First-principles data

crystal	space group	method	average interband ε₂ between 800 and 2500 nm
Pr2Zn6Ge3	P-62m	r²SCAN	21
CaYZn$_2$Al$_2$	P-3m1, #164	r²SCAN	28